Calculated properties

With r2SCAN, we obtain for monoclinic Ca₆SeS₅ in C2/m a hole Frohlich coupling of 1.92, a hole polaron binding of 81 meV, a hole polaron mass of 1.2 m_e and a mean longitudinal polar phonon of 41 meV.
With r2SCAN, we obtain for MgNbNiIr in F-43m a computed band gap of 0.00 eV.
Calculations on a neutral vacancy on the selenium sublattice (next to 6 Pb) in monoclinic Sn₂Pb₃S₃Se₂ in Cm (30-atom cell, chemical potentials of the pure elements) with r2SCAN+SOC (remark: doubtful: it includes the strain energy of another functional's geometry) yield a formation energy of 2.10 eV.
With PBEsol, we obtain for A15 Cr₃Ge a density of 8.18 g/cm³, an energy above competing phases of -145 meV/atom and a states at Fermi level of 0.75 per eV per atom. Experiment gives it a density of 7.68 g/cm³ (cubic, theoretical).
Calculations on tetragonal GaNiCo₂ in P4/mmm with PBEsol+DMFT yield a largest lasting moment of a d shell in the paramagnet of 0.982 μB, a largest instantaneous moment of a d shell of 1.635 μB and a mass enhancement of the quasiparticles of 2.636.
With WC, we obtain for a magnesium atom occupying an indium lattice site in tetragonal InAgAu in I4mm (x_Mg = 20%) a density of states within about 0.4 eV of the Fermi level of 0.290 states/eV per atom.
With r2SCAN, we obtain for cubic ZnS (+1% (111) biaxial strain, out-of-plane dimension fixed) a mean distance to the nearest neighbour of 2.344 Å, a shortest distance from S to its first shell of neighbours of 2.344 Å and a longest distance from S to its first shell of neighbours of 2.350 Å.
With r2SCAN, we obtain for hexagonal Sn₂K in P6₃/mmc a density of 4.92 g/cm³, an energy above competing phases of 49 meV/atom, a cohesive energy of 2.67 eV/atom and a states at Fermi level of 0.39 per eV per atom.
With r2SCAN+rVV10 with HSE06 band edges, we obtain for a vacancy on the bismuth sublattice in smirnite (Bi₂O₅Te) (Wyckoff position 4c at (0.38, 0.25, 0.48)) (remark: further charges may be stable) a unpaired electrons (charge +2) of 1, a unpaired electrons (charge +1) of 2, a unpaired electrons (charge -1) of 0.00 and a unpaired electrons (charge -3) of 0.00.
With r2SCAN, we obtain for hexagonal InIrSc in P6̄2m an interband ε2 (3 eV) of 18 and an interband ε2 (5 eV) of 11.
Calculations on Pd4Al3Si in R3 with r2SCAN yield an elastic constant (C15) of -4.4 GPa.
With r2SCAN, we obtain for monoclinic Ga₂Pt₄U₃ in C2/m an electrons per atom (filled shells, U 6d) of 2.8, a band centre from the Fermi level (filled shells, U 6d) of -3.14 eV, an electrons per atom (filled shells, U 5f) of 2.9, a band centre from the Fermi level (filled shells, U 5f) of -0.84 eV, an electrons per atom (filled shells, Pt 5d) of 8.8 and a band centre from the Fermi level (filled shells, Pt 5d) of -3.67 eV.